{"formula": "RhPt3Ga", "sg": "Cmcm", "xc": "r²SCAN", "mean Bader charge on rhodium atoms [e]": 0.01, "mean Bader charge on platinum atoms [e]": -0.31, "mean Bader charge on gallium atoms [e]": 0.93}
{"formula": "La6GeTe5", "sg": "C2/m, #12", "xc": "r2SCAN+rVV10", "mean Bader charge on lanthanum atoms [e]": 1.52, "mean Bader charge on germanium atoms [e]": -2.02, "mean Bader charge on tellurium atoms [e]": -1.42}
{"formula": "K8PbTe6", "sg": "I-42m", "xc": "r2SCAN+rVV10", "mean Bader charge on potassium atoms [e]": 0.77, "mean Bader charge on lead atoms [e]": 0.62, "mean Bader charge on tellurium atoms [e]": -1.14}
{"formula": "Ga2Ag2MgCa", "sg": "P-3m1, #164", "xc": "r²SCAN", "mean Bader charge on calcium atoms [e]": 1.42, "mean Bader charge on magnesium atoms [e]": 1.58, "mean Bader charge on silver atoms [e]": -1.04, "mean Bader charge on gallium atoms [e]": -0.46}
{"formula": "C12H14Cl8N2Sb2", "sg": "P-1, #2", "xc": "r2SCAN+rVV10", "mean Bader charge on nitrogen atoms [e]": -1.34, "mean Bader charge on hydrogen atoms [e]": 0.12, "mean Bader charge on antimony atoms [e]": 1.68, "mean Bader charge on carbon atoms [e]": 0.23, "mean Bader charge on chlorine atoms [e]": -0.63}
{"formula": "PdCaF4", "sg": "I-4m2, #119", "xc": "r²SCAN", "mean Bader charge on calcium atoms [e]": 1.71, "mean Bader charge on palladium atoms [e]": 1.07, "mean Bader charge on fluorine atoms [e]": -0.69}
{"formula": "Sn2Zr2Hf3", "sg": "C2/m, #12", "xc": "r²SCAN", "mean Bader charge on hafnium atoms [e]": 0.41, "mean Bader charge on zirconium atoms [e]": 0.79, "mean Bader charge on tin atoms [e]": -1.40}
{"formula": "AlScGe", "sg": "Cmcm, #63", "xc": "r²SCAN", "mean Bader charge on scandium atoms [e]": 1.48, "mean Bader charge on aluminum atoms [e]": 0.76, "mean Bader charge on germanium atoms [e]": -2.24}
{"formula": "RuCa3N3", "sg": "Cmcm, #63", "xc": "r²SCAN", "mean Bader charge on calcium atoms [e]": 1.43, "mean Bader charge on ruthenium atoms [e]": 0.43, "mean Bader charge on nitrogen atoms [e]": -1.57}
{"formula": "UO2(NO3)2·6H2O", "sg": "Cmc21, #36", "xc": "r2SCAN+rVV10", "mean Bader charge on nitrogen atoms [e]": 0.90, "mean Bader charge on hydrogen atoms [e]": 0.65, "mean Bader charge on uranium atoms [e]": 3.08, "mean Bader charge on oxygen atoms [e]": -0.90}
{"formula": "Pd2SrGeSi", "sg": "I4mm, #107", "xc": "r²SCAN", "mean Bader charge on strontium atoms [e]": 1.41, "mean Bader charge on palladium atoms [e]": -0.68, "mean Bader charge on germanium atoms [e]": -0.20, "mean Bader charge on silicon atoms [e]": 0.15}
{"formula": "CoMn2S4", "sg": "Fd-3m", "xc": "r²SCAN", "mean Bader charge on cobalt atoms [e]": 0.88, "mean Bader charge on manganese atoms [e]": 1.33, "mean Bader charge on sulfur atoms [e]": -0.88}
{"formula": "Al3Ir4Sc", "sg": "P4/mmm, #123", "xc": "r²SCAN", "mean Bader charge on scandium atoms [e]": 1.60, "mean Bader charge on iridium atoms [e]": -2.06, "mean Bader charge on aluminum atoms [e]": 2.21}
{"formula": "MgVP4O12", "sg": "C2/c", "xc": "r2SCAN+U", "mean Bader charge on magnesium atoms [e]": 1.80, "mean Bader charge on vanadium atoms [e]": 1.61, "mean Bader charge on phosphorus atoms [e]": 3.89, "mean Bader charge on oxygen atoms [e]": -1.58}
{"formula": "Cu2PtPd8", "sg": "C2/m, #12", "xc": "r²SCAN", "mean Bader charge on palladium atoms [e]": -0.05, "mean Bader charge on platinum atoms [e]": -0.29, "mean Bader charge on copper atoms [e]": 0.34}
{"formula": "Zn5Cu2Ni5", "sg": "C2/m, #12", "xc": "r²SCAN", "mean Bader charge on nickel atoms [e]": -0.20, "mean Bader charge on copper atoms [e]": -0.06, "mean Bader charge on zinc atoms [e]": 0.23}
{"formula": "Nb3Be2", "sg": "P4/mbm", "xc": "r²SCAN", "mean Bader charge on niobium atoms [e]": 0.29, "mean Bader charge on beryllium atoms [e]": -0.06}
{"formula": "C8H8N4O2", "sg": "P-1, #2", "xc": "r2SCAN+rVV10", "mean Bader charge on carbon atoms [e]": 0.43, "mean Bader charge on hydrogen atoms [e]": 0.30, "mean Bader charge on oxygen atoms [e]": -1.27, "mean Bader charge on nitrogen atoms [e]": -0.82}
{"formula": "SrPdI4O12", "sg": "P1, #1", "xc": "r²SCAN", "mean Bader charge on strontium atoms [e]": 1.72, "mean Bader charge on palladium atoms [e]": 1.00, "mean Bader charge on iodine atoms [e]": 2.68, "mean Bader charge on oxygen atoms [e]": -1.12}
{"formula": "Zr2HfScN", "sg": "P4/mmm, #123", "xc": "r²SCAN", "mean Bader charge on scandium atoms [e]": 1.20, "mean Bader charge on hafnium atoms [e]": 0.09, "mean Bader charge on zirconium atoms [e]": 0.45, "mean Bader charge on nitrogen atoms [e]": -2.19}
{"formula": "Ba2La2MnW2O12", "sg": "R-3m", "xc": "r2SCAN+U", "mean Bader charge on barium atoms [e]": 1.63, "mean Bader charge on lanthanum atoms [e]": 2.21, "mean Bader charge on manganese atoms [e]": 1.57, "mean Bader charge on tungsten atoms [e]": 3.15, "mean Bader charge on oxygen atoms [e]": -1.29}
{"formula": "CuGa5Se8", "sg": "P-42m", "xc": "r²SCAN", "mean Bader charge on copper atoms [e]": 0.41, "mean Bader charge on gallium atoms [e]": 1.06, "mean Bader charge on selenium atoms [e]": -0.71}
{"formula": "BiLa6Sb3Te2", "sg": "C2/m, #12", "xc": "r2SCAN+rVV10", "mean Bader charge on lanthanum atoms [e]": 1.56, "mean Bader charge on bismuth atoms [e]": -1.58, "mean Bader charge on antimony atoms [e]": -1.68, "mean Bader charge on tellurium atoms [e]": -1.38}
{"formula": "ZnRh3Mg2Y3", "sg": "Amm2, #38", "xc": "r²SCAN", "mean Bader charge on yttrium atoms [e]": 1.60, "mean Bader charge on magnesium atoms [e]": 1.41, "mean Bader charge on rhodium atoms [e]": -2.45, "mean Bader charge on zinc atoms [e]": -0.26}